Calculated properties

We ran WC on TiZnMg2 (P4/mmm) (remark: without LO-TO splitting) and found that its highest phonon wavenumber at q = 0 (without LO–TO splitting) is 346 cm-1.

When Cu2CdO3 (Pmmn) is calculated with DFT-r2SCAN, the electron band mass is 2.50 m0.

When monolayer SnS2 supported on Cd(0001) is calculated with r2SCAN+rVV10, the unrelaxed work of adhesion is 0.575 J m-2, the height of the monolayer above the substrate surface is 2.98 Å, the contact work function is 3.91 eV and the E_vac(with sheet) − E_vac(without sheet) is 1.15 eV.

We ran DFT-HSE06 on Li2SnP2O7 (P-1) and found that its calculated electronic band gap is 5.4 eV.

When NdMgNi4H4 (Pmn21) is calculated with DFT-r2SCAN, the C44 is 62.2 GPa, the C55 is 61.0 GPa and the C66 is 42.7 GPa.

We ran DFT-r2SCAN on Ba3AuIn2 (C2/c) and found that its calculated electronic band gap is 0.0 eV.

We ran r2SCAN+rVV10 on Hf4BTe5 (C2/m) and found that its total DOS at the Fermi energy calculated with SOC is 0.31 per eV per atom.

We ran r2SCAN+rVV10 on Ge8Te7Se (R3m) and found that its band center ε_5p − E_VBM of occupied Te states is -3.26 eV, its per-atom electron population of the occupied Se(4p) states is 4.3 and its band center ε_4p − E_VBM of occupied Se states is -3.63 eV.